Calculations on tetragonal RhSn₂ (space group #140) ((110) in-plane biaxial strain of +2%, no out-of-plane cell relaxation) with optB86b-vdW yield a D(E) averaged from about 0.2 eV below to about 0.2 eV above EF of 0.433 states/eV per atom.
Calculations on hexagonal Ni₂SbTe (space group #187) with DFT-r2SCAN yield a Ni 3d PDOS at EF (states/eV/Ni atom) of 0.65, a Sb 5s PDOS at EF (states/eV/Sb atom) of 0.12, a Sb 5p PDOS at EF (states/eV/Sb atom) of 0.37, a Te 5s PDOS at EF (states/eV/Te atom) of 0.062 and a Te 5p PDOS at EF (states/eV/Te atom) of 0.39.
With r2SCAN+rVV10 and r2SCAN, we obtain for tetragonal HgCdTe₂ (space group #122) (remark: signs depend on the cell's orientation) a piezoelectric charge coefficient d14 of 4.2 pC/N and a piezoelectric charge coefficient d36 of 4.0 pC/N.
With optB88-vdW, we obtain for trigonal LuZr₃In₂ (space group #164) a D(E) averaged from about 0.2 eV below to about 0.2 eV above EF of 1.024 states/eV per atom.